Computed values

SCAN+rVV10 run on CoFe4In2 (R-3m), +1.5% uniaxial strain along [0001] finished: net spin moment = 1.63 Bohr magnetons per atom
r²SCAN+rVV10 run on FeGePdS4Sn (P1) finished: net spin moment = 0.00 Bohr magnetons per atom